monoclinic Sr$_{4}$Cu$_{2}$O$_{7}$ (P2$_{1}$/c)
functional: DFT-HSE06
ε(0): 13.5

BaSrBi2S5 (Cm)
functional: DFT-PBEsol
ε(0): 38.0